compound & symmetry & functional & elastic constant (C11) [GPa] & elastic constant (C12) [GPa] & elastic constant (C13) [GPa] & elastic constant (C33) [GPa] & elastic constant (C44) [GPa] & elastic constant (C66) [GPa] \\
\hline
tetragonal Y2CuZn4Al3 & P-4m2, #115 & r²SCAN & 146 & 40.8 & 69.6 & 127 & 47.8 & 46.0 \\